DFT results

When Ta2NiAl3 (R-3m) is calculated with PBEsol+DMFT, the electronic specific heat coefficient Cel/T is 7.290 mJ/(mol K²). We ran PBEsol+DMFT on ordered Ta0.5Nb0.5SeS (#6) ((2,2) superlattice) and found that its electronic specific heat coefficient Cel/T is 4.317 mJ/(mol K²).